DFT results

Crystal	Space group	Functional	Result
cubic MgCd3O4	P-43m	PET-OMAD-S (machine-learned potential)	conventional cell volume 120.0 Å³; number of formula units Z 1
cubic AgCuSn	F-43m	r2SCAN	conventional cell volume (12 atoms) 229.6 Å³
hexagonal TaP	P-6m2	PBE	conventional cell volume (2 atoms) 31.86 Å³
orthorhombic In2AsP	Pmc21	GFN1-xTB (tight binding)	conventional cell volume (8 atoms) 218.0 Å³